Calculated properties

At the DFT-r2SCAN level, Cl4MgNa2 (Pbam, orthorhombic) shows an average on-site force constant of Na of 32 N/m, an average on-site force constant of Mg of 85 N/m and an average on-site force constant of Cl of 59 N/m.
According to DFT-r2SCAN, CoV3 (Pm-3n, cubic) has an average on-site force constant of V of 188 N/m and an average on-site force constant of Co of 161 N/m.